Computed values

Mo3U2Ge4 in P21/c, no. 14 | r2SCAN | volume: 18.0 Å³ per atom
MgMn2(PO4)2 in C2/c | r²SCAN+U | volume: 11.6 Å³ per atom
TiGeSi2O8 in Immm, no. 71 | SevenNet-l3i5 (machine-learned potential) | volume: 9.0 Å³ per atom
Zn3O2Se in Cmc21, no. 36 | r²SCAN+rVV10 | volume: 14.5 Å³ per atom
NiSb2S4 in R-3m | r²SCAN+rVV10 | volume: 21.0 Å³ per atom
BiLu23Sr12O48 in Cm, no. 8 | r2SCAN | volume: 14.2 Å³ per atom
Zr5NbN6 in P4/mmm, no. 123 | r2SCAN | volume: 11.8 Å³ per atom
Sn2RhSc in Cmce, no. 64, nonmagnetic calculation | r2SCAN | volume: 21.9 Å³ per atom